First-principles data

| Crystal | Symmetry | Theory | Remark | Result |
|---|---|---|---|---|
| PbHg<sub>3</sub>S<sub>4</sub> | No. 121 | DFT (r2SCAN) | - | volume of the unit cell (16 atoms) 450.6 Å³; volume per atom 28.16 Å³ |
| Nb2GaC MAX phase | P63/mmc | PET-OMAD-S (machine-learned potential) | - | volume of the unit cell (8 atoms) 113.5 Å³ |
| CrCu<sub>3</sub>Te<sub>4</sub> | No. 215 | MACE-MPA-0 (machine-learned potential) | - | volume of the unit cell (Z = 1) 215.1 Å³ |
| TiNb<sub>2</sub>Mn | No. 71 | TM | - | volume of the unit cell (8 atoms) 124.9 Å³; volume per atom 15.62 Å³ |
| Li<sub>2</sub>PtAl<sub>2</sub> | No. 166 | DFT (PBEsol) | - | volume of the unit cell (hexagonal axes, 15 atoms) 212.2 Å³; volume per atom 14.15 Å³ |
| MgPb<sub>2</sub>Zn<sub>3</sub>Te<sub>6</sub> | No. 156 | SevenNet-l3i5 (machine-learned potential) | - | volume of the unit cell (12 atoms) 425.9 Å³ |
| BaMgAsH | No. 156 | DFT (PBEsol) | - | volume of the unit cell (Z = 1) 85.46 Å³ |
| Nd2ZnO4 | I4/mmm | SevenNet-0 (machine-learned potential) | - | volume of the unit cell (Z = 2) 189.9 Å³ |
| Ag<sub>3</sub>Pt<sub>5</sub> | No. 38 | DFT (r2SCAN) | - | volume of the unit cell (16 atoms) 255.3 Å³ |
| FePtNi6 | Cmcm | DFT (PBEsol) | - | volume of the unit cell 357.5 Å³; number of atoms in the cell 32; volume per atom 11.17 Å³ |
| SrN<sub>3</sub>Cl | No. 11 | DFT (PBEsol) | - | volume of the unit cell (Z = 2) 164.9 Å³ |
| TiSnO<sub>3</sub> | No. 163 | DFT (r2SCAN) | - | volume of the unit cell 322.6 Å³; number of atoms in the cell 20; volume per atom 16.13 Å³ |
| YbThSi<sub>2</sub>O<sub>7</sub> | No. 5 | DFT (r2SCAN) | - | volume of the unit cell 305.1 Å³; number of atoms in the cell 22 |
| GeSe<sub>2</sub> (germanium diselenide) | No. 122 | rVV10 | doubtful: it relaxed to a cell whose proportions differ from the given one's by over 8% | volume of the unit cell 334.3 Å³; number of atoms in the cell 12 |
| face-centered cubic zirconium | - | MEAM (force field) | - | volume of the unit cell 93.13 Å³; number of atoms in the cell 4 |
| Tl<sub>2</sub>V<sub>2</sub>HBr<sub>5</sub> | No. 8 | r2SCAN+U+rVV10 | - | volume of the unit cell 527.2 Å³; number of atoms in the cell 20; volume per atom 26.36 Å³ |
| Ca2Ni3F15 | P1 | r2SCAN+U | - | volume of the unit cell 247.6 Å³; number of formula units Z 1; volume per atom 12.38 Å³ |
| AsTe | P21/m | vdW-DF-cx | - | volume of the unit cell (8 atoms) 211.4 Å³; volume per atom 26.42 Å³ |
| Sr<sub>6</sub>CuAg<sub>5</sub>Zn<sub>6</sub> | No. 189 | PET-OMat-S (machine-learned potential) | - | volume of the unit cell 450.2 Å³; number of atoms in the cell 18 |
| Sc<sub>3</sub>CdC | No. 221 | DFT (PBEsol) | - | volume of the unit cell (5 atoms) 91.65 Å³ |
| Cd<sub>2</sub>Zn | No. 225 | DFT (r2SCAN) | - | volume of the unit cell (Z = 4) 256.9 Å³ |
| Sn3GeS2Se6 | P3m1 | rVV10 | - | volume of the unit cell 303.9 Å³; number of formula units Z 1; volume per atom 25.33 Å³ |
| PdHg<sub>2</sub> | No. 225 | DFT (PBEsol) | - | volume of the unit cell 257.2 Å³; number of atoms in the cell 12 |
| Zn4As3 | R-3m | DFT (PBEsol) | - | volume of the unit cell (hexagonal axes) 367.7 Å³; number of formula units Z 3 |
| Li<sub>6</sub>Rh<sub>4</sub>Pt<sub>8</sub>Ge<sub>3</sub>Si<sub>3</sub> | No. 123 | r2SCAN+rVV10 | - | volume of the unit cell 309.6 Å³; number of formula units Z 1 |
| KTlPb2S3 | P21/m | r2SCAN+rVV10 | - | volume of the unit cell (Z = 2) 402.5 Å³ |
| Mg<sub>3</sub>Li<sub>2</sub>Au | No. 164 | SevenNet-0 (machine-learned potential) | - | volume of the unit cell 110.3 Å³; number of atoms in the cell 6; volume per atom 18.38 Å³ |
| Cu<sub>6</sub>AlGa | No. 25 | SevenNet-l3i5 (machine-learned potential) | - | volume of the unit cell 99.64 Å³; number of formula units Z 1; volume per atom 12.46 Å³ |
| Cu<sub>2</sub>HgSnS<sub>2</sub>Se<sub>2</sub> | No. 42 | PET-OMAD-S (machine-learned potential) | - | volume of the unit cell 716.7 Å³; number of atoms in the cell 32 |
| Li2BaGeO4 | I-42m | hybrid DFT (HSE06) | - | volume of the unit cell 207.2 Å³; number of atoms in the cell 16; volume per atom 12.95 Å³ |
| Be<sub>4</sub>BO<sub>4</sub>N | No. 160 | DFT (PBE) | - | volume of the unit cell (hexagonal axes, Z = 6) 405.6 Å³; volume per atom 6.760 Å³ |
| SnO2 | Fd-3m | DFT (PBEsol) | - | volume of the unit cell 691.8 Å³; number of formula units Z 8 |